With SevenNet-0 (machine-learned potential), we obtain for Zr4Cu3In in #123 a unit cell volume of 151.5 Å³ and a number of formula units Z of 1.
With PBEsol, we obtain for Sc2Ni2Se7 in #227 a unit cell volume of 1747 Å³ and a number of atoms in the cell of 88.
Calculations on CsRbTeF6 in #143 with LDA yield a unit cell volume of 156.5 Å³, a number of formula units Z of 1 and a volume per atom of 17.39 Å³.
With SG4, we obtain for zinc germanium arsenide in #33 a unit cell volume of 356.5 Å³ and a number of atoms in the cell of 16.
With r2SCAN, we obtain for Ag3Zn in #12 a unit cell volume (Z = 2) of 132.0 Å³.
Calculations on LiWO2 in R-3m with PBEsol yield a unit cell volume (hexagonal axes) of 106.9 Å³ and a number of formula units Z of 3.
Calculations on TaV2Mn3 in #123 with r2SCAN yield a unit cell volume of 75.01 Å³ and a number of formula units Z of 1.
With r2SCAN, we obtain for TlZnCl3 in #63 a unit cell volume (Z = 4) of 477.6 Å³.
Calculations on Ti5Ga2Ge in I4/mcm with r2SCAN yield a unit cell volume of 524.8 Å³, a number of formula units Z of 4 and a volume per atom of 16.40 Å³.
Calculations on TiNbMoZn in P4mm with HSE06 yield a unit cell volume of 64.09 Å³ and a number of atoms in the cell of 4.
Calculations on C3H6N8 in #2 with rVV10 yield a unit cell volume of 287.6 Å³, a number of atoms in the cell of 34 and a volume per atom of 8.458 Å³.
Calculations on Ba2PbUO6 in #225 with r2SCAN+rVV10 yield a unit cell volume of 710.4 Å³, a number of atoms in the cell of 40 and a volume per atom of 17.76 Å³.
With vdW-DF2, we obtain for Rb6TeSe5 in P31m a unit cell volume of 519.8 Å³ and a number of formula units Z of 1.
Calculations on SrAl2Ge2O8 in P-3 with HSE06 yield a unit cell volume of 190.7 Å³ and a number of atoms in the cell of 13.
Calculations on InB3As4 in #8 with r2SCAN yield a unit cell volume of 361.6 Å³, a number of formula units Z of 2 and a volume per atom of 22.60 Å³.
With r2SCAN, we obtain for Li8Ca5MgSi4N12 in #12 a unit cell volume of 656.4 Å³ and a number of atoms in the cell of 60.
Calculations on CrNbN2 in Imma with PET-OMat-S (machine-learned potential) yield a unit cell volume (32 atoms) of 319.9 Å³.
Calculations on CaAu8Sn3 in #160 with r2SCAN yield a unit cell volume (hexagonal axes, Z = 3) of 748.1 Å³.
With r2SCAN, we obtain for Cu2ZnSnSe2Te2 in #42 a unit cell volume (Z = 4) of 827.1 Å³.
Calculations on In2AsP in #156 with PET-OMAD-S+D3(BJ) (machine-learned potential) yield a unit cell volume of 104.0 Å³ and a number of atoms in the cell of 4.
Calculations on magnesium tetraphosphide in #14 with HSE06 yield a unit cell volume of 195.0 Å³ and a number of atoms in the cell of 10.
Calculations on SnGeSeS in #7 with rev-vdW-DF2 yield a unit cell volume of 387.3 Å³ and a number of formula units Z of 4.
Calculations on KHgBiBr3Cl3 in P1 with MACE-MPA-0 (machine-learned potential) yield a unit cell volume of 336.7 Å³ and a number of atoms in the cell of 9.
Calculations on AgGaSeTe in I212121 with vdW-DF3-opt2 yield a unit cell volume (Z = 4) of 444.8 Å³ and a volume per atom of 27.80 Å³.
With optPBE-vdW, we obtain for LaYSn2 in Amm2 a unit cell volume (8 atoms) of 242.4 Å³ and a volume per atom of 30.30 Å³.
Calculations on beryl (Be3Al2Si6O18) with revPBE+D3 yield a unit cell volume of 688.5 Å³ and a number of atoms in the cell of 58.
With r2SCAN+rVV10, we obtain for AcCu in #194 a unit cell volume (8 atoms) of 239.4 Å³.
With r2SCAN, we obtain for CaLaAg2Pb2 in #164 a unit cell volume of 159.8 Å³ and a number of formula units Z of 1.
Calculations on ZnZr2 in I4/mmm with PET-OMat-S (machine-learned potential) yield a unit cell volume of 123.1 Å³ and a number of formula units Z of 2.
Calculations on Sc3ZnAl2 in #123 with PBEsol yield a unit cell volume (Z = 1) of 111.1 Å³.
With MACE-MPA-0 (machine-learned potential), we obtain for gray tin (tin) a unit cell volume (8 atoms) of 286.4 Å³ and a volume per atom of 35.79 Å³.
Calculations on BaAs2 in #15 with PET-OMat-S (machine-learned potential) yield a unit cell volume (Z = 4) of 357.1 Å³.